{"compound": "ZrSn2C3", "space_group": "Imm2", "method": "B3LYP", "calculated band gap [eV]": 2.40}
{"compound": "SrSi7P10", "space_group": "No. 1", "method": "r2SCAN", "remark": "signs depend on the cell's orientation", "d14 coefficient for second-harmonic generation [pm/V]": -24.0, "d22 coefficient for second-harmonic generation [pm/V]": -14.5, "d13 coefficient for second-harmonic generation [pm/V]": 10.3, "d16 coefficient for second-harmonic generation [pm/V]": 1.18}
{"compound": "C5H10N2O8Zn", "space_group": "P-1", "method": "r2SCAN+rVV10 shifted to the HSE06 gap", "photon energy at which the direct absorption coefficient reaches 1 μm⁻¹ [eV]": 5.26, "calculated absorption onset energy minus bandgap [eV]": 0.24, "photon energy at which the direct absorption coefficient reaches 10 μm⁻¹ [eV]": 5.39, "absorption coefficient at 589 nm from direct transitions [per μm]": 0.00, "ideal solar cell efficiency for a 0.5 μm thick absorber with direct absorption only [%]": 0.0}
{"compound": "ScNi2Si3", "space_group": "I4/mmm", "method": "r2SCAN+SOC", "spin magnetization [T]": 0.05}
{"compound": "CrMnCo2", "space_group": "No. 139", "method": "r2SCAN", "Cr 3d PDOS at E_F (states/eV/Cr atom)": 0.55, "Mn 3d PDOS at E_F (states/eV/Mn atom)": 0.33, "Co 3d PDOS at E_F (states/eV/Co atom)": 0.77}
{"compound": "Rb3CuSi4", "space_group": "Pmmn", "method": "r2SCAN shifted to the HSE06 gap", "calculated absorption onset energy minus bandgap [eV]": 0.14, "photon energy at which the direct absorption coefficient reaches 10 μm⁻¹ [eV]": 1.83, "ideal solar cell efficiency for a 0.5 μm thick absorber with direct absorption only [%]": 25.1}
{"compound": "Co3Ni", "space_group": "No. 194", "system": "double counting: fixed, bands: r2scan, kelvin: 1500", "method": "r2SCAN+DMFT at 1500 K with a fixed double counting", "spectral weight on magnetic ions normalised to the total at the poorer edge of the DMFT energy gap, assigned 0 if there is no gap or a broad band sets it [%]": 0.00}
{"compound": "indium gallium zinc oxide", "space_group": "No. 10", "system": "N_O-W_In pair, compositionally ordered alloy", "method": "HSE06", "pair binding energy ((N_O-W_In)^•• formed from N_O^× + W_In^••, positive = bound) [eV]": 1.69, "pair binding energy ((N_O-W_In)^• formed from N_O′ + W_In^••, positive = bound) [eV]": 1.36}